DFT results

[DFT-r2SCAN] melt-quenched amorphous SnO₂, C_O center, mean over sites (remark: the same calculation in HSE06 failed its lab check; a learned potential made the glass): transition level above valence band (+2/0) = 1.95 eV
[DFT-r2SCAN] V2Pd13 (P-1) (remark: metallic, and in good metals electrons carry most of the heat): bulk over shear modulus = 2.81, longitudinal sound speed = 4.90 km/s, transverse sound speed = 2.41 km/s, mean sound speed = 2.70 km/s, Debye temperature = 329 K, minimum lattice thermal conductivity = 0.90 W/(m K)
[r²SCAN+rVV10] C₄H₉B₅La₂O₁₅ (#9): energy above hull = 41 meV/atom, cohesive energy = 5.76 eV/atom, density = 3.04 g/cm³
[DFT-HSE06] CBTS (#152), Hᵢ center: transition level above valence band (+1/-1) = 1.01 eV, transition level below conduction band (+1/-1) = 0.59 eV
[r²SCAN+rVV10] CuLaTe₂ (#10): energy of the cheapest swap of two unlike atoms = 1.43 eV
[DFT-HSE06] Ag₅AsF₂O₄ (#38): computed least direct gap = 1.52 eV, computed band gap with spin-orbit coupling = 1.15 eV, computed least direct gap with spin-orbit coupling = 1.49 eV
[DFT-r2SCAN] AlFe₆Si (#123) (remark: metallic, and in good metals electrons carry most of the heat): bulk over shear modulus = 2.38, longitudinal sound speed = 6.12 km/s, transverse sound speed = 3.18 km/s, mean sound speed = 3.55 km/s, Debye temperature = 465 K, minimum lattice thermal conductivity = 1.3 W/(m K)
[r²SCAN with spin–orbit coupling] zircon-type terbium vanadate, n-type carriers: Seebeck coefficient at 300 K (doping 1e+18 per cm³) = -514 μV/K, Seebeck coefficient at 300 K (doping 1e+19 per cm³) = -318 μV/K, Seebeck coefficient at 300 K (doping 1e+20 per cm³) = -139 μV/K, Seebeck coefficient at 300 K (doping 1e+21 per cm³) = -37 μV/K
[r²SCAN+rVV10] cubic SrTl(110) on top of tetragonal CdSiAs₂(110): shortest distance across = 2.95 Å, interface dipole = -1.42 eV
[DFT-r2SCAN] As₃Ca₂O₂Sc₄ (#139): colour CIELAB (L*) = 52, colour CIELAB (a*) = 2, colour CIELAB (b*) = -11, colour CIELAB (C*) = 11
[r²SCAN+rVV10] C₂₀H₂₆MnN₄O₁₂S₂ (#2): elastic constant (C44) = 18.2 GPa, elastic constant (C55) = 10.1 GPa, elastic constant (C66) = 6.6 GPa, elastic constant (C14) = 2.5 GPa, elastic constant (C15) = 2.7 GPa, elastic constant (C16) = 3.3 GPa
[DFT-r2SCAN] HfPt₂Sc (#63): mean Bader basin volume (Sc) = 9.7 Å³, mean Bader basin volume (Hf) = 13.5 Å³, mean Bader basin volume (Pt) = 24.7 Å³